- orthorhombic KInS (potassium indium sulfide) [Cmcm]: PBEsol unit-cell volume 346.5 Å³, number of atoms in the cell 12, volume per atom 28.88 Å³
- U2Co2Al [P4/mbm]: r2SCAN unit-cell volume (Z = 2) 166.8 Å³
- wurtzite CuI: MACE-MPA-0 (machine-learned potential) unit-cell volume 112.7 Å³, number of formula units Z 2
- rhombohedral Zn₂Mg₃S₄Se [R3m]: PBEsol unit-cell volume (hexagonal axes, 30 atoms) 653.6 Å³
- rhombohedral SnHg₃ZnTe₅ (tin mercury zinc telluride) [R3m]: PET-OMAD-S (machine-learned potential) unit-cell volume (hexagonal axes, Z = 3) 1050 Å³, volume per atom 35.00 Å³
- trigonal Se: r²SCAN+rVV10 unit-cell volume 80.51 Å³, number of atoms in the cell 3, volume per atom 26.84 Å³
- rhombohedral Sc₄AlN₅ (scandium aluminum nitride) [R3̄m]: SevenNet-l3i5+D3(BJ) (machine-learned potential) unit-cell volume (hexagonal axes) 318.2 Å³, number of formula units Z 3
- HfTi2N [C2/m]: r2SCAN unit-cell volume 237.3 Å³, number of formula units Z 4